Calculated properties

When AgBiS2 [C2/c] is calculated with r2SCAN shifted to the HSE06 gap + SOC, the calculated onset above band gap is 0.15 eV, the onset of direct absorption at 10 per μm is 1.97 eV, the direct absorption at 589 nm is 19 per μm and the efficiency of an ideal solar cell 0.5 μm thick by direct absorption is 26.9 %.

When scandium tin germanide (Sc2Sn5Ge) [Amm2, orthorhombic] is calculated with PBEsol (remark: doubtful: the cell and its end members may not have kept one structure), the energy of mixing from ScGe3 and ScSn3 in the P63/mmc structure is 14.62 meV/atom.

We ran r2SCAN on gadolinium titanium oxide (Gd2Ti2O7) [Cmc2_1, orthorhombic] and found that its electrons per atom (filled shells, Gd 5d) is 1.1, its band centre from the valence band top (filled shells, Gd 5d) is -2.80 eV, its electrons per atom (filled shells, Gd 4f) is 7.1, its band centre from the valence band top (filled shells, Gd 4f) is -2.65 eV, its electrons per atom (filled shells, Ti 3d) is 2.0 and its band centre from the valence band top (filled shells, Ti 3d) is -2.99 eV.

We ran r2SCAN+rVV10 on Mg3TeO6 [R-3, rhombohedral] (remark: without LO-TO splitting) and found that its highest zone-center phonon is 792 cm-1.

When an In-on-Sb antisite defect (InSb) in InSbO4 [P2_1/c, monoclinic] is calculated with r2SCAN with HSE06 band edges (remark: further charges may be stable), the zero phonon line (electron capture at charge -1) is 1.09 eV, the relaxation energy (electron capture at charge -1) is 1.06 eV, the mean phonon energy (electron capture at charge -1) is 46 meV, the lower bound on the Huang Rhys factor (electron capture at charge -1) is 23.1 and the classical barrier to nonradiative capture (electron capture at charge -1) is 0.00 eV.

We ran r2SCAN on intermetallic Tc3Ir [P6_3/mmc, hexagonal] and found that its states at the Fermi level per eV per atom of its element (Tc 4d) is 0.88 and its states at the Fermi level per eV per atom of its element (Ir 5d) is 0.75.

When Be2SnSiAs4 [I-4, tetragonal] (biaxial ε∥ = -0.8%, (110) plane) is calculated with vdW-DF-cx, the calculated band gap is 0.55 eV.

We ran r2SCAN with HSE06 band edges on a vacancy on the P sublattice (VP) in chalcopyrite InGaP2 and found that its zero phonon line (hole capture at charge 0) is 1.31 eV, its relaxation energy (hole capture at charge 0) is 0.41 eV, its mean phonon energy (hole capture at charge 0) is 17 meV, its lower bound on the Huang Rhys factor (hole capture at charge 0) is 23.8, its classical barrier to nonradiative capture (hole capture at charge 0) is 0.48 eV and its emission peak if radiative (hole capture at charge 0) is 0.89 eV.

When silver indium telluride (AgInTe2) [Pna2_1, orthorhombic] is calculated with r2SCAN + SOC (remark: The undoped crystal's own electrons and holes change the coefficient by 10 μV/K or more up to 10¹⁸ per cm³ at 600 K and up to 10¹⁹ at 900 K, and the second set's often at heavier doping and lower temperature too. Those values, of which some even have their sign reversed, hang on the gap, and on giving electrons and holes the same relaxation time. r2SCAN usually makes a gap too narrow. HSE06 gives these bands a gap of 0.85 eV), the undoped Seebeck coefficient (a, 300 K) is -513 μV/K, the undoped Seebeck coefficient (a, 600 K) is -292 μV/K, the undoped Seebeck coefficient (a, 900 K) is -197 μV/K, the undoped Seebeck coefficient (b, 300 K) is -649 μV/K, the undoped Seebeck coefficient (b, 600 K) is -328 μV/K and the undoped Seebeck coefficient (b, 900 K) is -221 μV/K.

We ran r2SCAN+SOC on a (010) slab of zirconium sulfide (Zr3S) [Cmcm, orthorhombic] (10.0 Å thick film) and found that its work function is 3.86 eV.

When lanthanum copper telluride (La2CuTe4) [P2_1/m, monoclinic] is calculated with r2SCAN+rVV10, the resistivity times mean free path along worst axis is 471 ×10⁻¹⁶ Ω m².

When intermetallic Sr2AuCu [R3m, rhombohedral] is calculated with r2SCAN, the resistivity from phonons at 300 K (in the basal plane) is 12.30 μΩ cm, the resistivity from phonons at 300 K (along c) is 14.33 μΩ cm, the electron-phonon coupling constant λ is 0.176 and the electrons' mean free path at 300 K is 17.09 nm.

We ran HSE06 + SOC on the ZnTe0.875S0.125/CdTe0.125S0.875 heterojunction, coherently strained to (001)-oriented InP and found that its electron barrier from the first layer into the second is -1.269 eV, its hole barrier from the first layer into the second is 0.946 eV, its calculated first layer's gap is 1.949 eV and its calculated second layer's gap is 1.626 eV.

We ran r2SCAN on La3Pt4In4 [Immm] and found that its permittivity at 633 nm (ε1) is 1.2 and its permittivity at 633 nm (ε2) is 14.

When intermetallic YScPt [P-62m, hexagonal] is calculated with r2SCAN, the interband ε2 (3 eV) is 8.6 and the interband ε2 (5 eV) is 11.

When TaAu5 [P4/mmm] is calculated with r2SCAN (remark: metallic, and in good metals electrons carry most of the heat), the bulk over shear modulus is 5.32, the longitudinal sound speed is 3.36 km/s, the transverse sound speed is 1.30 km/s, the mean sound speed is 1.48 km/s, the Debye temperature is 169 K and the minimum lattice thermal conductivity is 0.49 W/(m K).